PtI3 (C2/c), Se on I's site, site 8f at 0.14 0.1 0.12, in equilibrium with the phases into which the crystal would decompose / r2SCAN+rVV10 with HSE06 band edges / formation energy for E_F in the middle of the band gap: 0.78 eV
tetragonal PrNaO2 (I41/amd), F dopant on an O site (F_{O}), in the growth that favours it most / r2SCAN with HSE06 band edges (remark: further charges may be stable) / formation energy for E_F in the middle of the band gap: -0.44 eV
wolframite-type MoMgO4 (P2/c), N dopant on an O site (N_{O}), site 4g at 0.24 0.12 0.6, in the growth that favours it most / r2SCAN with HSE06 band edges (remark: further charges may be stable) / formation energy for E_F in the middle of the band gap: 3.35 eV
1T-PtS2, Eu dopant on a Pt site (Eu_{Pt}), in the growth that favours it most / r2SCAN+rVV10 with HSE06 band edges (remark: further charges may be stable) / formation energy for E_F in the middle of the band gap: 2.67 eV
tetragonal Cu2AgSbS4 (I-42m), Sb antisite on the Cu site (Sb_{Cu}), in the growth that favours it most / r2SCAN with HSE06 band edges (remark: further charges may be stable) / formation energy for E_F in the middle of the band gap: 2.15 eV
monoclinic ordered ZrSe0.5S1.5 (C2/m), S vacancy (V_{S}), site 4i at 0.37 0 0.05, in the growth that favours it most / r2SCAN+rVV10 with HSE06 band edges (remark: further charges may be stable) / formation energy for E_F in the middle of the band gap: 0.89 eV
tetragonal AlCd2AgTe4 (I-42m), Sr dopant on an Ag site (Sr_{Ag}), in the growth that favours it most / r2SCAN+rVV10 with HSE06 band edges / formation energy for E_F in the middle of the band gap: 1.48 eV
triclinic SrSbS2F (P-1), S vacancy (V_{S}), site 2i at 0.22 0.96 0.19, in the growth that favours it most / r2SCAN+rVV10 with HSE06 band edges (remark: further charges may be stable) / formation energy for E_F in the middle of the band gap: 0.80 eV